DFT results

triclinic BiO<sub>7</sub>Y<sub>3</sub> (P-1), interstitial yttrium / HSE06 / transition level ε(+/3+) measured from the VBM: 1.59 eV / transition level ε(+/3+) measured down from the CBM: 1.46 eV
a-O<sub>63.64</sub>La<sub>18.18</sub>Hf<sub>18.18</sub>, substitutional hydrogen on the oxygen site, mean across sites / r2SCAN (remark: the same calculation in HSE06 failed its lab check; a learned potential made the glass) / transition level ε(0/+) measured from the VBM: 3.66 eV / acceptor ionization energy (-/0): 3.67 eV / transition level ε(-/+) measured from the VBM: 3.67 eV
cubic Y2O3 (Ia-3), interstitial Mn / HSE06 / transition level ε(2+/3+) measured from the VBM: 1.45 eV / transition level ε(2+/3+) measured down from the CBM: 4.20 eV / transition level ε(+/2+) measured from the VBM: 4.31 eV / transition level ε(+/2+) measured down from the CBM: 1.34 eV
stannite Cu<sub>2</sub>GeHgS<sub>4</sub> (I-42m), hydrogen interstitial / HSE06 / transition level ε(0/+) measured from the VBM: 1.08 eV / donor ionization energy (0/+): 0.00 eV